| crystal | symmetry | system | theory | remark | result |
|---|---|---|---|---|---|
| cesium cerium sulfide Cs2Ce2S5 | Cmce, #64 | - | HSE | - | calculated energy gap 1.46 eV |
| Cu2InBS4 | I-4, #82 | - | vdW-DF2 | - | volume per atom 19.4 A^3/atom |
| AuInGeSe2S2 | P-4, #81 | 2:2 superlattice | HSE | - | calculated energy gap 1.65 eV |
| V2CTe2 | P-3m1 | - | r²SCAN+rVV10 | - | unscreened Drude plasma energy 2.27 eV; smallest principal value of unscreened ħω_p 0.80 eV; first (lowest) plasmon energy 6.57 eV; opaque-surface solar absorptance α_sol 50 %; daylight transmittance of a 10 nm film 29 %; width of the hyperbolic frequency range 0.00 eV |
| Ba2InO3I | P4/nmm | - | r²SCAN+rVV10 | - | E_hull 0.0 meV/atom; cohesive energy per atom 4.88 eV per atom; density 6.16 g/cm³; ΔH_f (incl. SOC) -2.433 eV per atom |
| AgNiSe2 | R-3m | - | r²SCAN | - | Ag 4d orbital occupancy per atom 9.8; silver 4d band centre (filled states only, Fermi level at zero) -4.15 eV; Ni 3d orbital occupancy per atom 8.6; nickel 3d band centre (filled states only, Fermi level at zero) -2.55 eV; Se 4p orbital occupancy per atom 4.7; selenium 4p band centre (filled states only, Fermi level at zero) -3.58 eV |
| C18H26Lu2N2O20 | P-1, #2 | - | r²SCAN+rVV10 | - | V_zz at the N nucleus -8.43 ×10²¹ V/m²; asymmetry parameter of the electric field gradient at N 0.21; N quadrupolar coupling magnitude 4.16 MHz; highest pure quadrupole resonance frequency of nitrogen 3.34 MHz; V_zz at the Lu nucleus 7.01 ×10²¹ V/m²; asymmetry parameter of the electric field gradient at Lu 0.44 |
| cesium iron selenide CsFe2Se3 | Cmcm, #63 | (110) slab, 7.4-Å-thick slab | GGA-PBEsol | - | net spin moment 0.20 μB per atom |
| zinc-blende GaAs | F-43m | Sn on Ga's site next to a vacancy of As | HSE | Sn_Ga–v_As can rearrange into a lower defect; v_As can rearrange into a lower defect | E_b (positive means attraction) for (Sn_Ga–Va_As)^{2+} formed from Sn_Ga^{1+} + Va_As^{1+} 0.69 eV; E_b (positive means attraction) for (Sn_Ga–Va_As)^{0} formed from Sn_Ga^{1+} + Va_As^{1-} 0.98 eV |
| strontium terbium aluminum selenide Sr2TbAlSe5 | Cmc21, #36 | Va_Tb, growth conditions giving the lowest defect formation energy | r²SCAN+rVV10 with HSE06 band edges | further charges may be stable | formation energy in the +3 charge state with the Fermi level at the valence band maximum 0.98 eV; formation energy in the +2 charge state with the Fermi level at the valence band maximum 1.21 eV; formation energy in the +1 charge state with the Fermi level at the valence band maximum 1.43 eV; formation energy in the -1 charge state with the Fermi level at the valence band maximum 3.32 eV; formation energy in the -2 charge state with the Fermi level at the valence band maximum 4.25 eV; formation energy in the -3 charge state with the Fermi level at the valence band maximum 5.73 eV |
| HfPN3 | C2/c, #15 | - | r²SCAN | - | V_zz at the P nucleus -4.93 ×10²¹ V/m²; asymmetry parameter of the electric field gradient at P 0.48 |
| Ba3CuAu2 | Pnma | - | r²SCAN | - | V_zz at the Cu nucleus 4.23 ×10²¹ V/m²; asymmetry parameter of the electric field gradient at Cu 0.00; Cu quadrupolar coupling magnitude 22.5 MHz; highest pure quadrupole resonance frequency of copper 11.2 MHz |